Computed values

The (001) surface of TaVB3 in Cmcm (7.6 Å film) was studied in DFT (r2SCAN), where its mean distance to the nearest neighbour equals 1.983 Å, its distance between the film's outermost nuclei equals 6.194 Å and its shortest distance between two atoms equals 1.730 Å.

C11H11ClN4O2 in Cc was studied in r²SCAN+rVV10, where its energy above hull equals 218 meV/atom, its cohesive energy equals 4.94 eV/atom and its density equals 1.60 g/cm³.

Within r²SCAN + spin-orbit coupling, electrons in As5Te7I in Cm (remark: The undoped crystal's own electrons and holes change the coefficient by 10 μV/K or more up to 10¹⁹ per cm³ at 600 K and up to 10²⁰ at 900 K, and the second set's often at heavier doping and lower temperature too. Those values hang on the gap, and on giving electrons and holes the same relaxation time. r2SCAN usually makes a gap too narrow. HSE06 gives these bands a gap of 0.57 eV) is found to have a Seebeck coefficient at 300 K (doping 1e+18 per cm³) of -468 μV/K, a Seebeck coefficient at 300 K (doping 1e+19 per cm³) of -274 μV/K, a Seebeck coefficient at 300 K (doping 1e+20 per cm³) of -104 μV/K and a Seebeck coefficient at 300 K (doping 1e+21 per cm³) of -30 μV/K.

Pb2(PO4)I in P2_1/c was studied in DFT (r2SCAN), where its electrons per atom (filled shells, Pb 6s) equals 1.9, its band centre from the valence band top (filled shells, Pb 6s) equals -5.82 eV, its electrons per atom (filled shells, Pb 6p) equals 1.0, its band centre from the valence band top (filled shells, Pb 6p) equals -3.43 eV, its electrons per atom (filled shells, P 3p) equals 1.0 and its band centre from the valence band top (filled shells, P 3p) equals -5.57 eV.